{"compound": "PbZnSe₂", "space_group": "#160", "method": "r2SCAN+rVV10", "m_e* [m₀]": 0.25}
{"compound": "RbPr(CO₃)₂", "space_group": "#15", "method": "r2SCAN", "m_e* [m₀]": 1.20}